First-principles data

Crystal & Symmetry & Functional & Result \\
\hline
Pb4CdS5 & I4/mmm & MACE-MPA-0 (machine-learned potential) & conventional cell volume (Z = 2) 525.6 Å³ \\
V$_{4}$C$_{3}$ & #12 & DFT-r2SCAN & cell volume V (Z = 2) 138.7 Å³; volume per atom 9.909 Å³ \\
zinc-blende GaSb & #216 & revPBE & unit cell volume (Z = 4) 245.3 Å³ \\
Si$_{2}$CGe & #156 & DFT-PBEsol & unit cell volume (12 atoms) 180.7 Å³ \\
Y3Rh2Ge & Pnma & DFT-r2SCAN & cell volume V 538.8 Å³; number of atoms in the cell 24; volume per atom 22.45 Å³ \\
GaAlK$_{2}$Se$_{4}$ & #82 & MS-PBEl & conventional cell volume 485.6 Å³; number of formula units Z 2 \\
Al$_{3}$Rh$_{2}$NiTiHf$_{2}$ & #38 & DFT-r2SCAN & cell volume (18 atoms) 284.2 Å³; volume per atom 15.79 Å³ \\
zinc-blende CdS & F-43m & DFT-PBEsol & unit cell volume (8 atoms) 199.3 Å³ \\
Bi$_{2}$HgInP$_{2}$ & #6 & DFT-PBEsol & volume of the unit cell 147.8 Å³; number of atoms in the cell 6; volume per atom 24.64 Å³ \\
W & #229 & MS2 & unit cell volume (2 atoms) 31.22 Å³ \\
LiBiO$_{4}$H$_{2}$ & #15 & r²SCAN+D4 & unit cell volume (Z = 4) 337.3 Å³ \\
TeI & #8 & optB86b-vdW & cell volume V (Z = 4) 294.7 Å³ \\
YNaF$_{4}$ & #166 & SevenNet-0 (machine-learned potential) & cell volume (hexagonal axes) 259.6 Å³; number of atoms in the cell 18 \\
Re$_{3}$CO & #164 & DFT-r2SCAN & conventional cell volume (10 atoms) 119.0 Å³ \\
Zn$_{2}$BaGe$_{2}$ & #139 & DFT-r2SCAN & unit cell volume (10 atoms) 216.1 Å³; volume per atom 21.61 Å³ \\
Y3Se4 & R-3m & r²SCAN+rVV10 & conventional cell volume (hexagonal axes) 564.2 Å³; number of formula units Z 3 \\